optPBE-vdW predicts that B2 AlRh (+2% biaxial strain in the (111) plane, other dimensions held) has a lowest optical phonon at the zone centre (negative if imaginary) of 233.5 cm⁻¹. r2SCAN+rVV10 predicts that CdC4N2H4Cl2 (C2/m) has a mean Bader basin volume (Cd) of 15.4 Å³, a mean Bader basin volume (C) of 9.6 Å³, a mean Bader basin volume (N) of 13.6 Å³, a mean Bader basin volume (H) of 5.6 Å³ and a mean Bader basin volume (Cl) of 30.3 Å³. r2SCAN predicts that RhNi3 (C2/m) has an electrons per atom (filled shells, Ni 3d) of 8.8, a band centre from the Fermi level (filled shells, Ni 3d) of -2.27 eV, an electrons per atom (filled shells, Rh 4d) of 8.3 and a band centre from the Fermi level (filled shells, Rh 4d) of -3.20 eV. r2SCAN+U gives CsTi3Si2O(PO4)6 (C2/c) a formation energy of -2.83 eV per atom. r2SCAN predicts that La5Au2Si2 (Cmce) has a reflectance (450 nm) of 44 %, a reflectance (550 nm) of 48 %, a reflectance (633 nm) of 54 % and a reflectance (650 nm) of 55 %. LDA gives a (010) slab of Si5CGe4 (Cm) (7.5 Å film) a surface ionization energy of 4.57 eV. r2SCAN gives TiHfCa2O6 (P2_1/c) (at 300 K) a frequency below which heat is carried in 100 nm grains (50%) of 87 cm-1 and a frequency below which heat is carried in 100 nm grains (90%) of 287 cm-1. r2SCAN gives a (111) slab of GaPd5As (P4/mmm) a surface energy of 1.45 J/m². r2SCAN+rVV10 predicts that SbS2 (C2/m) has a free path beyond which half of the heat is carried at 300 K by the Boltzmann equation in r2SCAN of 10.0 nm, a mean lattice thermal conductivity with one isotope of each element at 300 K by the Boltzmann equation in r2SCAN of 1.78 W/(m K), a share of the heat-carrying phonons' scattering that is by four-phonon collisions at 300 K by the Boltzmann equation in r2SCAN of 23.3 % and a lattice thermal conductivity in its best direction at 300 K by the Boltzmann equation in r2SCAN of 3.44 W/(m K). r2SCAN gives Pd6MnGe (P4/mmm) a mean Bader charge (Mn) of 0.97 e, a mean Bader charge (Pd) of -0.24 e and a mean Bader charge (Ge) of 0.49 e. r2SCAN gives HfF4 (P2_1/c) (at 600 K) a frequency below which heat is carried in 100 nm grains (50%) of 63 cm-1 and a frequency below which heat is carried in 100 nm grains (90%) of 190 cm-1. r2SCAN+rVV10 predicts that Cu3Rb4Cl10 (I4/mmm) has a net magnetic moment of 0.05 μB per atom. r2SCAN+rVV10 gives HgCeCsBr6 (P312) an energy above hull of 78 meV/atom, a cohesive energy of 3.19 eV/atom, a density of 4.28 g/cm³ and a formation energy with spin-orbit coupling of -1.547 eV/atom. HSE06 predicts that BiVTe (Pmn2_1) (remark: not the ground state) has a density of states within about 0.2 eV of the Fermi level of 0.305 states/eV per atom, a spin polarisation near the Fermi level of 64.65 % and a largest spin moment on one atom of 2.667 μB. r2SCAN+SOC gives n-type conduction in ZrPbO3 (Pnma) a Seebeck coefficient at 600 K (doping 1e+18 per cm³) of -506 μV/K, a Seebeck coefficient at 600 K (doping 1e+19 per cm³) of -312 μV/K, a Seebeck coefficient at 600 K (doping 1e+20 per cm³) of -156 μV/K and a Seebeck coefficient at 600 K (doping 1e+21 per cm³) of -77 μV/K. r2SCAN gives Pd3S (Cmcm) an absorption of a small sphere in water (400 to 700 nm) of 21 μm²/μm³ and an absorption of a small sphere in water (700 to 1350 nm) of 5.0 μm²/μm³.